Computed values

Mg₂RhPt (space group P4/mmm, no. 123); DFT-r2SCAN; DOS at the Fermi level: 0.31 per eV per atom